Calculated properties

YMg7 (space group P-6m2)
functional: r2SCAN
wavelength (dip in reflectance): 400 nm
reflectance (dip in reflectance): 66 %

La2PtCu2 (space group C2/m)
functional: r2SCAN
wavelength (dip in reflectance): 490 nm
reflectance (dip in reflectance): 41 %

CuPtS2 (space group Pmna)
functional: r2SCAN
wavelength (dip in reflectance): 460 nm
reflectance (dip in reflectance): 30 %

Li4SrIn8 (space group I4/mmm)
functional: r2SCAN
wavelength (dip in reflectance): 510 nm
reflectance (dip in reflectance): 69 %